crystal	symmetry	case	theory	surface electron affinity [eV]
LaNiB3O7	Cmme	(001) surface, ending in half a plane of B over 2 B and 5 O, from the bulk band edges	HSE06	2.9